According to r2SCAN+rVV10, triclinic PdBaH₂Cl₈ (P1̄, triclinic) has a Bader partial charge averaged over Ba sites of 1.66 e, a Bader partial charge averaged over Pd sites of 1.04 e, a Bader partial charge averaged over H sites of 0.40 e and a Bader partial charge averaged over Cl sites of -0.44 e.
According to r2SCAN+rVV10, KPrS2 (R-3m) has an in-plane (ab) hole effective mass of 0.71 m0 and a mh* along c of 3.1 m0.